With ensemble Monte Carlo (on r2SCAN's valleys corrected by HSE06), we obtain for GaAlAsP (space group R3m, No. 160) a drop in electron drift velocity from its peak to its value at twice the peak field of 6 %, an electron peak velocity v_peak of 1.07 10⁷ cm/s, a field strength at which the electron drift velocity rises to 90% of its maximum of 41 kV/cm, a longitudinal electron mobility (∥ E, Monte Carlo) of 560 cm²/(V s), an average carrier energy for electrons under a 100 kV/cm applied field of 0.244 eV and an average electron transit velocity for the first 50 nm traveled in a 100 kV/cm field of 1.30 10⁷ cm/s.
With ensemble Monte Carlo (on r2SCAN's valleys corrected by HSE06), we obtain for GaAlN2 (space group P3m1, No. 156) a drop in electron drift velocity from its peak to its value at twice the peak field of 32 %, an electron peak velocity v_peak of 2.83 10⁷ cm/s, a field strength at which the electron drift velocity rises to 90% of its maximum of 200 kV/cm, a longitudinal electron mobility (∥ E, Monte Carlo) of 1400 cm²/(V s), a threshold field E_th for peak electron velocity of 290 kV/cm and an average carrier energy for electrons under a 100 kV/cm applied field of 0.085 eV.